Computed values

Calculations on Co1 O2 (#205) with r2SCAN+U yield a total spin moment of 1.00 μB/formula unit.